Simulation summary

Within r²SCAN, TiCu2 (Cmcm) (+1.5% uniaxial strain along [001]) is found to have a mean density of states in a window of roughly ±0.2 eV centred on E_F of 0.531 states/eV per atom, an E_strained − E_unstrained of 2.108 meV/atom and a σ (uniaxial, tension positive) of 3.226 GPa.
Within DFT-LDA, a (001)-oriented surface of NSc2Sn2Ti2 (#139) (14.7 Å film) is found to have a mean density of states in a window of roughly ±0.2 eV centred on E_F of 0.758 states/eV per atom.
Within vdW-DF3-opt1, PtTe (R-3m) (+1.2% uniaxial strain along [1-100]) is found to have a mean density of states in a window of roughly ±0.2 eV centred on E_F of 0.472 states/eV per atom and a mean Fermi velocity ⟨v_F⟩ of 7.886 10⁵ m/s.
AgAl4Ni (#123) was studied in AM05, where its mean density of states in a window of roughly ±0.2 eV centred on E_F equals 0.363 states/eV per atom.
Within LAK, BiO6PtTl (#149) (+1.6% biaxial strain in the (10-10) plane) is found to have a mean density of states in a window of roughly ±0.2 eV centred on E_F of 0.153 states/eV per atom.
ordered In0.5Ga0.5As0.5Sb0.5 (#123) (at 1 GPa) was studied in GGA-PBEsol, where its mean density of states in a window of roughly ±0.2 eV centred on E_F equals 0.539 states/eV per atom and its mean Fermi velocity ⟨v_F⟩ equals 8.402 10⁵ m/s.
Ga6LaPd (#123) was studied in r2SCAN+SOC (remark: doubtful), where its mean density of states in a window of roughly ±0.2 eV centred on E_F equals 0.273 states/eV per atom.
Within OFR2, Nb2Ni7 (#12) is found to have a mean density of states in a window of roughly ±0.2 eV centred on E_F of 0.769 states/eV per atom.
Ir2NiSe4 (#12) (-2.4% uniaxial strain along [001]) was studied in GGA-PBEsol, where its mean density of states in a window of roughly ±0.2 eV centred on E_F equals 0.681 states/eV per atom, its E_strained − E_unstrained equals 3.053 meV/atom and its σ (uniaxial, tension positive) equals -2.370 GPa.
Within LAK, AlGa2N2P (#156) (-2% biaxial strain in the (11-20) plane) is found to have a mean density of states in a window of roughly ±0.2 eV centred on E_F of 0.034 states/eV per atom.
Within GGA-PBEsol, a (10-11)-oriented surface of Co4Rh (#166) (8.8 Å film) is found to have a mean density of states in a window of roughly ±0.2 eV centred on E_F of 1.226 states/eV per atom, a spin polarisation of the electronic states near the Fermi level of -49.58 % and a largest local spin magnetic moment μ_spin of 1.915 μB.
Within r²SCAN, Co2Si2TaTi (#38) is found to have a mean density of states in a window of roughly ±0.2 eV centred on E_F of 0.653 states/eV per atom.
Cu2V2Se3S3 (Pm) (+1.5% uniaxial strain along [001], other dimensions held) was studied in optB88-vdW, where its mean density of states in a window of roughly ±0.2 eV centred on E_F equals 0.591 states/eV per atom.
rutile vanadium(IV) oxide (#136) was studied in DFT-LDA, where its mean density of states in a window of roughly ±0.2 eV centred on E_F equals 0.610 states/eV per atom, its spin polarisation of the electronic states near the Fermi level equals 62.94 % and its largest local spin magnetic moment μ_spin equals 0.928 μB.
AuLa2Ni2 (#65) was studied in HSEsol, where its mean density of states in a window of roughly ±0.2 eV centred on E_F equals 0.602 states/eV per atom.
full-Heusler MnRh2Sb (#225) was studied in optB86b-vdW, where its mean density of states in a window of roughly ±0.2 eV centred on E_F equals 1.014 states/eV per atom, its mean Fermi velocity ⟨v_F⟩ equals 2.931 10⁵ m/s, its spin polarisation of the electronic states near the Fermi level equals -37.23 % and its largest local spin magnetic moment μ_spin equals 3.751 μB.